At the r2SCAN level, tetragonal CaCuAsF (P4/nmm, tetragonal) shows a conventional cell volume (Z = 2) of 130.7 Å³.

At the r2SCAN level, monoclinic Ge$_{5}$Si (C2/m, monoclinic) shows a conventional cell volume of 535.3 Å³, a number of formula units Z of 4 and a volume per atom of 22.30 Å³.